* ErAgSi [P-62m, no. 189]: DFT-r2SCAN reflectivity for light of wavelength 450 nm 46 %, reflectivity for light of wavelength 550 nm 46 %, reflectivity for light of wavelength 633 nm 47 %, reflectivity for light of wavelength 650 nm 47 %
* Co2PdGe2 [P4/mbm, no. 127]: DFT-r2SCAN reflectivity for light of wavelength 450 nm 40 %, reflectivity for light of wavelength 550 nm 42 %, reflectivity for light of wavelength 633 nm 49 %, reflectivity for light of wavelength 650 nm 50 %
* YMg2Au2Ga2 [R-3m]: DFT-r2SCAN reflectivity for light of wavelength 450 nm 42 %, reflectivity for light of wavelength 550 nm 41 %, reflectivity for light of wavelength 633 nm 41 %, reflectivity for light of wavelength 650 nm 45 %
* Cu2InGa3 [P-4m2, no. 115]: DFT-r2SCAN reflectivity for light of wavelength 450 nm 81 %, reflectivity for light of wavelength 550 nm 74 %, reflectivity for light of wavelength 633 nm 64 %, reflectivity for light of wavelength 650 nm 62 %
* Mg3PdPt2 [P4/mmm]: DFT-r2SCAN reflectivity for light of wavelength 450 nm 60 %, reflectivity for light of wavelength 550 nm 61 %, reflectivity for light of wavelength 633 nm 67 %, reflectivity for light of wavelength 650 nm 67 %
* BaCuIn6 [P4/mmm, no. 123]: DFT-r2SCAN reflectivity for light of wavelength 450 nm 65 %, reflectivity for light of wavelength 550 nm 62 %, reflectivity for light of wavelength 633 nm 63 %, reflectivity for light of wavelength 650 nm 62 %
* PdSnTe [Pca21]: DFT-r2SCAN reflectivity for light of wavelength 450 nm 58 %, reflectivity for light of wavelength 550 nm 58 %, reflectivity for light of wavelength 633 nm 59 %, reflectivity for light of wavelength 650 nm 59 %
* CoNiAs4 [P2/m]: DFT-r2SCAN reflectivity for light of wavelength 450 nm 54 %, reflectivity for light of wavelength 550 nm 55 %, reflectivity for light of wavelength 633 nm 52 %, reflectivity for light of wavelength 650 nm 51 %
* In2Sn2Bi [I4/mmm, no. 139]: r²SCAN+rVV10 reflectivity for light of wavelength 450 nm 83 %, reflectivity for light of wavelength 550 nm 83 %, reflectivity for light of wavelength 633 nm 80 %, reflectivity for light of wavelength 650 nm 79 %
* V6IrSi [Pm-3, no. 200]: DFT-r2SCAN reflectivity for light of wavelength 450 nm 63 %, reflectivity for light of wavelength 550 nm 63 %, reflectivity for light of wavelength 633 nm 67 %, reflectivity for light of wavelength 650 nm 68 %
* Li3AgHg [C2/c, no. 15]: DFT-r2SCAN reflectivity for light of wavelength 450 nm 69 %, reflectivity for light of wavelength 550 nm 75 %, reflectivity for light of wavelength 633 nm 75 %, reflectivity for light of wavelength 650 nm 76 %
* LaAu5Si2 [Immm, no. 71]: DFT-r2SCAN reflectivity for light of wavelength 450 nm 46 %, reflectivity for light of wavelength 550 nm 49 %, reflectivity for light of wavelength 633 nm 56 %, reflectivity for light of wavelength 650 nm 56 %
* Sc2InN [P63/mmc, no. 194]: DFT-r2SCAN reflectivity for light of wavelength 450 nm 41 %, reflectivity for light of wavelength 550 nm 49 %, reflectivity for light of wavelength 633 nm 52 %, reflectivity for light of wavelength 650 nm 51 %
* CaNiIr2Ga4 [R-3m, no. 166]: DFT-r2SCAN reflectivity for light of wavelength 450 nm 47 %, reflectivity for light of wavelength 550 nm 56 %, reflectivity for light of wavelength 633 nm 60 %, reflectivity for light of wavelength 650 nm 59 %
* Y4GeSiS2 [I-4m2, no. 119]: DFT-r2SCAN reflectivity for light of wavelength 450 nm 35 %, reflectivity for light of wavelength 550 nm 35 %, reflectivity for light of wavelength 633 nm 37 %, reflectivity for light of wavelength 650 nm 38 %
* Ba3Au2Al2 [Immm, no. 71]: DFT-r2SCAN reflectivity for light of wavelength 450 nm 44 %, reflectivity for light of wavelength 550 nm 58 %, reflectivity for light of wavelength 633 nm 60 %, reflectivity for light of wavelength 650 nm 61 %
* RhGaAl2 [Cmcm, no. 63]: DFT-r2SCAN reflectivity for light of wavelength 450 nm 51 %, reflectivity for light of wavelength 550 nm 51 %, reflectivity for light of wavelength 633 nm 53 %, reflectivity for light of wavelength 650 nm 53 %
* Sc5Ru6Sn [Cmmm]: DFT-r2SCAN reflectivity for light of wavelength 450 nm 43 %, reflectivity for light of wavelength 550 nm 41 %, reflectivity for light of wavelength 633 nm 36 %, reflectivity for light of wavelength 650 nm 35 %
* Ca4Ni3In16 [P4/mmm, no. 123]: DFT-r2SCAN reflectivity for light of wavelength 450 nm 70 %, reflectivity for light of wavelength 550 nm 70 %, reflectivity for light of wavelength 633 nm 72 %, reflectivity for light of wavelength 650 nm 72 %
* Fe5NiSi2 [P-4m2, no. 115]: DFT-r2SCAN reflectivity for light of wavelength 450 nm 55 %, reflectivity for light of wavelength 550 nm 53 %, reflectivity for light of wavelength 633 nm 56 %, reflectivity for light of wavelength 650 nm 56 %
* Zr4In2CP [P-3m1, no. 164]: DFT-r2SCAN reflectivity for light of wavelength 450 nm 50 %, reflectivity for light of wavelength 550 nm 51 %, reflectivity for light of wavelength 633 nm 50 %, reflectivity for light of wavelength 650 nm 51 %